DFT results

SevenNet-l3i5+D3(BJ) (machine-learned potential) predicts that RbAgTiF6 (P312) has a cell volume of 169.1 Å³ and a number of formula units Z of 1.
r2SCAN meta-GGA gives YGa4N5 (Pca2_1) a cell volume (80 atoms) of 984.8 Å³.
HSE06 hybrid DFT gives BaPa2TiN5 (Immm) a cell volume of 259.4 Å³, a number of formula units Z of 2 and a volume per atom of 14.41 Å³.
r2SCAN meta-GGA gives Ca2NF (I4_1/amd) a cell volume (16 atoms) of 244.5 Å³ and a volume per atom of 15.28 Å³.
r2SCAN meta-GGA predicts that LiCeO2 (P4/mmm) has a cell volume (Z = 1) of 48.12 Å³ and a volume per atom of 12.03 Å³.
rVV10 predicts that BiSbAlS4Br (Cm) has a cell volume of 386.5 Å³ and a number of formula units Z of 2.
PBE+D3(BJ) gives Ga2SeS (P-6m2) a cell volume of 183.3 Å³ and a number of formula units Z of 2.
SevenNet-0 (machine-learned potential) predicts that Li4Ba2SrCaP4 (C2/m) has a cell volume (24 atoms) of 556.3 Å³.
r2SCAN meta-GGA predicts that Tl2BeSiS4 (C2) has a cell volume of 389.0 Å³ and a number of atoms in the cell of 16.
PET-OMat-S (machine-learned potential) gives LaHg2 (P6/mmm) a cell volume (3 atoms) of 81.21 Å³.
HSE06 hybrid DFT gives LiBiO2 (P6_3/mmc) a cell volume of 134.0 Å³ and a number of formula units Z of 2.
r2SCAN+D3(BJ) predicts that ZnPSeS2 (C2/m) has a cell volume of 417.5 Å³ and a number of formula units Z of 4.
GGA-PBEsol predicts that KScZr2O6 (Amm2) has a cell volume (20 atoms) of 279.0 Å³ and a volume per atom of 13.95 Å³.
GGA-PBE gives Hf2BSe MAX phase a cell volume of 136.2 Å³, a number of formula units Z of 2 and a volume per atom of 17.03 Å³.
r2SCAN meta-GGA predicts that CoRh3P2 (P-4m2) has a cell volume of 79.74 Å³, a number of atoms in the cell of 6 and a volume per atom of 13.29 Å³.
DFT-LDA predicts that BaMg2La (Fm-3m) has a cell volume of 520.9 Å³, a number of formula units Z of 4 and a volume per atom of 32.56 Å³.
GGA-PBEsol predicts that Ir2Pd2CoNi3Si4 (Amm2) has a cell volume (24 atoms) of 293.4 Å³ and a volume per atom of 12.23 Å³.
GGA-PBEsol predicts that TiNb2Ga4 (I4/mmm) has a cell volume (Z = 2) of 229.0 Å³ and a volume per atom of 16.35 Å³.
GGA-PBEsol gives AlB2-type VB2 (P6/mmm) a cell volume of 23.03 Å³ and a number of formula units Z of 1.
GGA-PBEsol predicts that TiNb5Ge3 (R3) has a cell volume (hexagonal axes) of 475.4 Å³ and a number of formula units Z of 3.
r2SCAN meta-GGA gives cubic K2Sn2O3 a cell volume (28 atoms) of 584.4 Å³.
vdW-DF3-opt2 gives IrRh2Al3 (Cmmm) a cell volume of 160.8 Å³ and a number of formula units Z of 2.
r2SCAN meta-GGA gives Ca4Sb2N (I4/mmm) a cell volume of 365.5 Å³, a number of atoms in the cell of 14 and a volume per atom of 26.11 Å³.
DFT-LDA gives In2Ga3AlAs3P3 (P1) a cell volume of 270.9 Å³, a number of atoms in the cell of 12 and a volume per atom of 22.57 Å³.
PET-MAD-S 1.6 (machine-learned potential) predicts that Ag2ZnSnS4 (I-42m) has a cell volume (Z = 2) of 367.2 Å³ and a volume per atom of 22.95 Å³.
GGA-PBEsol gives K2TeBr4I2 (I4/m) a cell volume (Z = 2) of 641.3 Å³ and a volume per atom of 35.63 Å³.
PET-OMAD-S (machine-learned potential) predicts that Ti3Ga (Pmmn) has a cell volume of 126.1 Å³ and a number of formula units Z of 2.
r2SCAN+rVV10 gives Bi2CuCoO6 (R3) a cell volume (hexagonal axes) of 339.9 Å³ and a number of atoms in the cell of 30.
GGA-PBE predicts that MgCdTe2 (I-42d) has a cell volume of 565.3 Å³ and a number of formula units Z of 4.
r2SCAN meta-GGA predicts that K2ZnOS (Ima2) has a cell volume (Z = 4) of 430.6 Å³ and a volume per atom of 21.53 Å³.
SevenNet-0 (machine-learned potential) predicts that rhombohedral Al4C3 has a cell volume (hexagonal axes, Z = 3) of 245.2 Å³ and a volume per atom of 11.68 Å³.
r2SCAN meta-GGA predicts that Ti2Ni3Pd3 (P3m1) has a cell volume of 211.0 Å³ and a number of atoms in the cell of 16.